Calculated properties

According to MACE-MPA-0 (machine-learned potential), CuHg2GaTe4 in Cm has a formation energy per atom of -0.22 eV atom⁻¹.
At the r2SCAN meta-GGA level, Sc₃NiSi₂ in Pnma shows a formation energy per atom of -0.80 eV atom⁻¹.
According to r2SCAN meta-GGA, Zr₃Ga₅ in Cmcm has a formation energy per atom of -0.67 eV atom⁻¹.
According to LAK, D022 niobium trialuminide has a formation energy per atom of -0.50 eV atom⁻¹.
At the rMS-RPBEl level, ZnLi3 in Pm-3m shows a formation energy per atom of -0.06 eV atom⁻¹.
At the HSE06 hybrid DFT level, Ti₅Ge in Cmmm shows a formation energy per atom of -0.27 eV atom⁻¹.
According to DFT-LDA, Sn₃S₂Se₂Te₂ in P3m1 has a formation energy per atom of -0.26 eV atom⁻¹.
At the RPA@r2SCAN level, Nb₃CoNi₂Si₃ in P3m1 shows a formation energy per atom of -0.04 eV atom⁻¹.
According to r2SCAN meta-GGA, Mg₂Ga₇ in P3̄1m has a formation energy per atom of 0.02 eV atom⁻¹.
According to PET-MAD-S 1.6 (machine-learned potential), Ti₅Ru₄Cu in P4/m has a formation energy per atom of -0.67 eV atom⁻¹.
According to DFT (PBEsol), MgIr2In in Fm-3m has a formation energy per atom of -0.23 eV atom⁻¹.
According to r2SCAN meta-GGA, Ni₅Pt₂ in C2/m has a formation energy per atom of -0.08 eV atom⁻¹.
According to r2SCAN meta-GGA, Sr₃CuNb₂O₉ in C2/m has a formation energy per atom of -2.87 eV atom⁻¹.
At the r2SCAN meta-GGA level, CaNb₂O₄ in Pbcm shows a formation energy per atom of -2.93 eV atom⁻¹.
At the HSE06 hybrid DFT level, cadmium(II) oxide in P6₃/mmc shows a formation energy per atom of -1.03 eV atom⁻¹. Experiment gives CdO (cubic, Fm-3m) a formation enthalpy of -60.86 kcal/mol (298 K).
At the HSE06 hybrid DFT level, RbLaSeTe in R3m shows a formation energy per atom of -1.86 eV atom⁻¹.
At the r2SCAN+rVV10 level, FeSc₇Br₁₂ in R3̄ shows a formation energy per atom of -1.64 eV atom⁻¹.
According to r2SCAN+rVV10, Sc2CrZrGe4Se12 in C2 has a formation energy per atom of -0.90 eV atom⁻¹.
At the PBEsol+D3(BJ) level, CuSnSb₂ in I4̄2d (remark: doubtful: it includes the strain energy of another functional's geometry) shows a formation energy per atom of 0.18 eV atom⁻¹.
At the r2SCAN+rVV10 level, CoAu₂Te₅ in P2₁/m shows a formation energy per atom of -0.08 eV atom⁻¹.
At the DFT (PBEsol) level, KGeP in P3m1 shows a formation energy per atom of -0.30 eV atom⁻¹.
At the r2SCAN meta-GGA level, Nd2B3C2 in Cmmm shows a formation energy per atom of -0.50 eV atom⁻¹.
According to DFT (PBEsol), A15 Nb₃Pt in Pm3̄n has a formation energy per atom of -0.43 eV atom⁻¹.
At the r2SCAN meta-GGA level, Y₂CBi in R3̄m shows a formation energy per atom of -0.73 eV atom⁻¹.
According to r2SCAN+rVV10, Sm4InS2 in Cmcm has a formation energy per atom of -1.56 eV atom⁻¹.
At the r2SCAN meta-GGA level, Cd3Hg2SeTe4 in R3m shows a formation energy per atom of -0.44 eV atom⁻¹.
According to vdW-DF3-opt2, Ti₃Ru₂Cu in P4/mmm (remark: doubtful: it includes the strain energy of another functional's geometry) has a formation energy per atom of -0.53 eV atom⁻¹.
At the PET-MAD-S 1.6 (machine-learned potential) level, MgSn₂S₃ in P3̄m1 shows a formation energy per atom of -0.80 eV atom⁻¹.
At the r2SCAN+rVV10 level, GeNbSbO₅ in P2₁/c shows a formation energy per atom of -2.08 eV atom⁻¹.
According to r2SCAN meta-GGA, Gd₃CCl₃ in I4₁32 has a formation energy per atom of -1.79 eV atom⁻¹.
At the r2SCAN meta-GGA level, La₂Au in C2/m shows a formation energy per atom of -0.59 eV atom⁻¹.
At the r2SCAN+rVV10 level, Ag₂PtRh₆Ir₃Sb₉Te₁₅ in P3 shows a formation energy per atom of -0.43 eV atom⁻¹.